Simulation summary

Compound	Space group	Theory	Result
Ga2RuSc8	C2/m, No. 12	r2SCAN	magnetic transition temperature from mean-field theory (MFT) 282 K; Weiss temperature θW 282 K; total magnon bandwidth W_mag 181 meV
NiKCsI4	P2_1/m, No. 11	r2SCAN+U+rVV10	magnetic transition temperature from mean-field theory (MFT) 27 K; Weiss temperature θW -26 K; total magnon bandwidth W_mag 6.9 meV; maximum spin wave speed c_max 7.8 km/s
Zr2InBa3O9	P-3m1, No. 164	r2SCAN	magnetic transition temperature from mean-field theory (MFT) 94 K; Weiss temperature θW 94 K; total magnon bandwidth W_mag 610 meV
LaCrOS2	Pnma	r2SCAN	magnetic transition temperature from mean-field theory (MFT) 143 K; Weiss temperature θW 143 K; total magnon bandwidth W_mag 40 meV
Sr3LaFe4O12	Im-3m	r2SCAN	magnetic transition temperature from mean-field theory (MFT) 942 K; Weiss temperature θW 942 K; total magnon bandwidth W_mag 302 meV
VPd4Cu	Pmmm	r2SCAN	magnetic transition temperature from mean-field theory (MFT) 552 K; Weiss temperature θW -451 K; total magnon bandwidth W_mag 228 meV
VSnSe2	P-6m2, No. 187	r2SCAN	magnetic transition temperature from mean-field theory (MFT) 178 K; Weiss temperature θW -399 K; total magnon bandwidth W_mag 153 meV; maximum spin wave speed c_max 75 km/s
Hf3CaBa4O12	Im-3m, No. 229	r2SCAN	magnetic transition temperature from mean-field theory (MFT) 244 K; Weiss temperature θW 222 K; total magnon bandwidth W_mag 855 meV
ZnNiCoV	P4mm, No. 99	r2SCAN	magnetic transition temperature from mean-field theory (MFT) 186 K; total magnon bandwidth W_mag 179 meV
FeZr3	C2/m, No. 12	r2SCAN	magnetic transition temperature from mean-field theory (MFT) 476 K; Weiss temperature θW 256 K; total magnon bandwidth W_mag 315 meV; maximum spin wave speed c_max 71 km/s
Al8FeY2	P4/mmm, No. 123	r2SCAN	magnetic transition temperature from mean-field theory (MFT) 723 K; Weiss temperature θW -395 K; total magnon bandwidth W_mag 355 meV
FeSn2B2O6	C2/m, No. 12	r2SCAN+U+rVV10	magnetic transition temperature from mean-field theory (MFT) 16 K; Weiss temperature θW -20 K
MnMg2SrSe4	Cmcm, No. 63	r2SCAN	magnetic transition temperature from mean-field theory (MFT) 270 K; Weiss temperature θW -310 K; total magnon bandwidth W_mag 30 meV; maximum spin wave speed c_max 15 km/s; slowest spin-wave velocity vsw 1.5 km/s
Zn4Rh5V	P4/mmm, No. 123	r2SCAN	magnetic transition temperature from mean-field theory (MFT) 299 K; Weiss temperature θW 299 K; total magnon bandwidth W_mag 252 meV
CuNaCs2Cl6	Fm-3m, No. 225	r2SCAN+rVV10	magnetic transition temperature from mean-field theory (MFT) 45 K; Weiss temperature θW -134 K; total magnon bandwidth W_mag 23 meV; maximum spin wave speed c_max 18 km/s